Computed values

When Cd5SSe3Te (R3m) is calculated with PET-MAD-S 1.6 (machine-learned potential), the volume of the unit cell (hexagonal axes, 30 atoms) is 878.7 Å³.